Q: What does r2SCAN meta-GGA give for monoclinic SnCoLa$_{4}$ (space group C2/m)?
A: The V/N is 30.0 Å^3/atom.

Q: What does r2SCAN meta-GGA give for orthorhombic AcLa$_{4}$N$_{5}$ (space group Immm)?
A: The distance to the convex hull is 18 meV per atom, the atomisation energy per atom is 5.78 eV atom⁻¹, the ρ is 7.39 g cm⁻³ and the formation energy E$_{f}$ calculated with spin–orbit coupling (SOC) is -1.466 eV atom⁻¹.

Task: estimate the r2SCAN meta-GGA result for orthorhombic AlZn$_{5}$ (space group Cmmm).
Answer: V/N 14.7 Å^3/atom

Q: What does r2SCAN meta-GGA give for tetragonal WMn$_{2}$Si (space group P4/mmm)?
A: The Mn 3d partial density of states at the Fermi level per eV per Mn atom is 0.27, the W 5d partial density of states at the Fermi level per eV per W atom is 0.29 and the Si 3p partial density of states at the Fermi level per eV per Si atom is 0.027.

Q: What does GGA-PBEsol give for hexagonal TaRbSe$_{2}$ (space group P$\bar{6}$m2) (remark: doubtful)?
A: The ⟨ε$_{∞}$⟩ is 12.30, the isotropic average of the lattice thermal conductivity tensor at room temperature is 5.972 W/m-K, the 300 K lattice thermal conductivity (LTC) transverse to the c axis is 7.104 W/m-K, the c-axis lattice thermal conductivity at room temperature is 3.707 W/m-K, the lattice thermal conductivity (κ$_{xx}$ + κ$_{yy}$ + κ$_{zz}$)/3 at room temperature with one isotope per element is 6.096 W/m-K and the polarization-averaged long-wavelength refractive index is 3.507.

Q: What does r2SCAN+rVV10 give for monoclinic HfSrTe$_{3}$ (space group C2/m) (T = 600 K)?
A: The 100 × F$_{cubic}$/F$_{harmonic}$ at classical thermal displacements is 28, the four-phonon percentage of the total scattering rate of heat-carrying phonons is 11 and the Wigner coherence term as a percentage of total κ$_{L}$ is 19.

Q: What does r2SCAN meta-GGA give for monoclinic RuPtSr$_{2}$O$_{6}$ (space group C2/m)?
A: The resistivity × MFP, worst axis is 129 ×10⁻¹⁶ Ω m².

Q: What does r2SCAN+rVV10 give for YAgP2Se6 (space group P-31c)?
A: The average Bader volume of Ag is 20.3 Å^3, the average Bader volume of Y is 15.3 Å^3, the average Bader volume of P is 14.9 Å^3 and the average Bader volume of Se is 31.6 Å^3.

Q: What does HSE06 + spin-orbit coupling give for HgBeTe2 (space group Cm)?
A: The S (undoped, highest-σ direction, 900 K) is 219 μV/K, the undoped Seebeck coefficient along the second-best conducting direction at 900 K is -545 μV/K and the Seebeck coefficient S of the undoped material at 900 K along the principal axis of lowest conductivity is 88 μV/K.

Task: estimate the r2SCAN meta-GGA result for tetragonal ZnAg$_{3}$La (space group I4mm).
Answer: DOS at the Fermi level 0.54 per eV per atom

Task: estimate the r2SCAN meta-GGA result for monoclinic Pd$_{4}$TiZrHfP$_{4}$ (space group Pm).
Answer: real relative permittivity (n² − k²) at 633 nm 6.9 and imaginary dielectric function ε$_{2}$(633 nm) 24

Q: What does r2SCAN shifted to the HSE06 gap give for rhombohedral DyRbO$_{2}$ (space group R$\bar{3}$m)?
A: The index of refraction at 589 nm for light polarized perpendicular to the c-axis is 1.88 and the n$_{c}$(589 nm) is 1.81.

Task: estimate the HSE06 hybrid DFT result for Be on the Al site ($\mathrm{Be_{Al}}$) in alpha-quartz-type aluminium orthophosphate (remark: further charges may be stable).
Answer: trap level E$_{t}$ − E$_{v}$ (−1/0) 1.36 eV and trap depth E$_{c}$ − E$_{t}$ (−1/0) 6.35 eV

Q: What does HSE06 hybrid DFT give for monoclinic Sc$_{4}$Mg$_{3}$Se$_{8}$ (space group C2/m)?
A: The maximum absolute local magnetic moment on Sc (atomic-sphere integration) is 0.26 Bohr magnetons.

Q: What does r2SCAN meta-GGA give for Rb2TbHoO4 (space group P2/m) (remark: 4f levels left out)?
A: The distance to the convex hull is 1 meV per atom and the ρ is 6.80 g cm⁻³.

Q: What does PBEsol+DMFT give for tetragonal AgAuPd$_{6}$ (space group P4/mmm) (keeping the Pd$_{6}$AuCu lattice)?
A: The calculated bandgap is 0.00 eV.

Q: What does r2SCAN + spin-orbit coupling give for monoclinic Te$_{3}$Se$_{4}$ (space group C2/m) (remark: The undoped crystal's own electrons and holes change the coefficient by 10 μV/K or more up to 10²¹ per cm³ at 300 K, up to 10²¹ at 600 K and up to 10²¹ at 900 K, and the second set's often at heavier doping and lower temperature too. Those values, of which some even have their sign reversed, hang on the overlap, and on giving electrons and holes the same relaxation time. r2SCAN can close a real gap. HSE06 gives these bands no gap)?
A: The ratio of electrical conductivity to relaxation time along the highest-conductivity axis at room temperature without doping is 140 ×10¹⁸ per Ω m s, the ratio of electrical conductivity to relaxation time along the highest-conductivity axis at 600 K without doping is 130 ×10¹⁸ per Ω m s, the ratio of electrical conductivity to relaxation time along the highest-conductivity axis at 900 K without doping is 130 ×10¹⁸ per Ω m s, the intrinsic conductivity per relaxation time σ/τ at room temperature along the second most conductive axis is 78 ×10¹⁸ per Ω m s, the intrinsic conductivity per relaxation time σ/τ at 600 K along the second most conductive axis is 76 ×10¹⁸ per Ω m s and the intrinsic conductivity per relaxation time σ/τ at 900 K along the second most conductive axis is 73 ×10¹⁸ per Ω m s.

Task: estimate the SevenNet-l3i5 (machine-learned potential) result for rhombohedral Sc$_{2}$BiLaO$_{6}$ (space group R3).
Answer: bulk elastic modulus 114 GPa

Task: estimate the r2SCAN meta-GGA result for monoclinic GaCo$_{2}$Fe$_{8}$ (space group C2/m).
Answer: V/N 11.8 Å^3/atom

Q: What does HSE06 hybrid DFT give for a S-on-Cd antisite ($\mathrm{S_{Cd}}$) in monoclinic Cd$_{3}$Se$_{2}$S (space group Cc) (Wyck. 4a, frac. coords. 0.02 0.42 0.01)?
A: The trap level E$_{t}$ − E$_{v}$ (+1/+2) is 0.20 eV, the trap depth E$_{c}$ − E$_{t}$ (+1/+2) is 1.49 eV, the trap level E$_{t}$ − E$_{v}$ (0/+1) is 0.37 eV, the trap depth E$_{c}$ − E$_{t}$ (0/+1) is 1.32 eV, the trap level E$_{t}$ − E$_{v}$ (−1/0) is 1.44 eV and the trap depth E$_{c}$ − E$_{t}$ (−1/0) is 0.25 eV.

Q: What does r2SCAN meta-GGA give for rhombohedral Sc$_{8}$AsP$_{3}$Te$_{3}$ (space group R$\bar{3}$m)?
A: The DOS at the Fermi level is 0.50 per eV per atom.

Q: What does PET-OMat-S (machine-learned potential) give for Cu5Ir (space group Cmmm)?
A: The E$_{f}$ is 0.07 eV atom⁻¹.

Task: estimate the r2SCAN meta-GGA result for tetragonal AlFeMo (space group I4mm).
Answer: average spin moment per Fe atom including induced moments 1.32 Bohr magnetons

Q: What does r2SCAN meta-GGA give for Ti3CN2 (space group Immm)?
A: The electric field gradient V$_{zz}$ at C is 0.26 ×10²¹ V/m², the asymmetry parameter of the electric field gradient at C is 0.24, the electric field gradient V$_{zz}$ at N is -0.29 ×10²¹ V/m², the asymmetry parameter of the electric field gradient at N is 0.25, the size of the N NMR quadrupolar coupling C$_{Q}$ is 0.141 MHz and the highest nuclear quadrupole resonance frequency of nitrogen is 0.114 MHz.

Task: estimate the r2SCAN with HSE06 band edges result for TiNi on AlN(0001) (remark: this method failed its lab check).
Answer: n-SBH 2.77 eV and p-SBH 2.84 eV

Q: What does r2SCAN meta-GGA give for AlSbO4 (space group I41md)?
A: The energy separation ΔE to the next valence band is 0.61 eV.

Q: What does GGA-PBEsol give for Pb2Sn4TeSSe4 (space group Cmmm)?
A: The E$_{f}$ is -0.41 eV atom⁻¹.

Task: estimate the HSE06 + spin-orbit coupling result for electrons in rhombohedral TiIn$_{3}$Y$_{3}$S$_{8}$ (space group R$\bar{3}$m).
Answer: maximum power factor divided by relaxation time at room temperature 4.2 ×10¹⁰ W/(m K² s), maximum power factor divided by relaxation time at 600 K 12 ×10¹⁰ W/(m K² s) and maximum power factor divided by relaxation time at 900 K 21 ×10¹⁰ W/(m K² s)

Q: What does r2SCAN meta-GGA give for η-Ti$_{3}$N$_{2}$(0001) (space group R$\bar{3}$m)?
A: The surface energy σ is 2.68 J m⁻².

Q: What does r2SCAN meta-GGA give for EuMgCdTl (space group F-43m)?
A: The nearest-neighbour Eu–Cd distance is 3.22 Å, the nearest-neighbour Eu–Tl distance is 3.22 Å and the nearest-neighbour Mg–Cd distance is 3.22 Å.

Q: What does GGA-PBEsol give for CaYAu2Ge2 (space group P-3m1)?
A: The electronic DOS in a window of about ±0.2 eV centered on the Fermi energy is 0.497 states/eV per atom, the Hill-averaged shear modulus G$_{H}$ is 41.25 GPa, the aggregate Young's modulus Y (VRH) is 104.7 GPa, the c$_{11}$ is 176.1 GPa, the c$_{12}$ is 67.08 GPa and the c$_{13}$ is 50.46 GPa.

Task: estimate the r2SCAN meta-GGA result for PrPmV2O8 (space group I-4m2).
Answer: V/N 14.6 Å^3/atom